Computed values

We ran PBEsol on Re1 Ta2 W2 [I4/mmm] and found that its net moment is 0.00 μB/formula unit.
We ran r2SCAN+U on Ga1 O6 Sc2 Ti1 [P1] (remark: the magnetic order is undecided) and found that its net moment is 0.33 μB/formula unit.
When BaCo3N2 [P-3m1] is calculated with PBEsol (remark: the magnetic order is undecided), the net moment is 0.00 μB/formula unit.
When As1 In3 S1 Se2 [Pmn2_1] is calculated with r2SCAN+rVV10, the net moment is 0.00 μB/formula unit.
We ran r2SCAN on Ag1 Cu1 O4 Y2 [I4/mmm] and found that its net moment is 0.00 μB/formula unit.
When Cr1 O6 Te1 Y1 [P-31c] is calculated with HSE06, the net moment is 0.00 μB/formula unit.
We ran r2SCAN on F4 Ni1 Pd1 [Cmmm] and found that its net moment is 0.00 μB/formula unit.
When Gd1 K1 S2 [R-3m] is calculated with HSE06 (remark: other calculations of this phase find no net moment), the net moment is 7.0 μB/formula unit.
When Li2 Mn1 O1 S1 [P4/mmm] is calculated with r2SCAN, the net moment is 0.00 μB/formula unit.
When Al2 Ca2 Mg15 [R-3m] is calculated with r2SCAN, the net moment is 0.00 μB/formula unit.
We ran r2SCAN on Rh13 Ru3 [Amm2] and found that its net moment is 0.00 μB/formula unit.
When L12 CrCo3 [Pm-3m] is calculated with HSE06 (remark: doubtful: the cells may be in different spin or electronic states, so their differences needn't come from the stated change), the net moment is 0.89 μB/formula unit.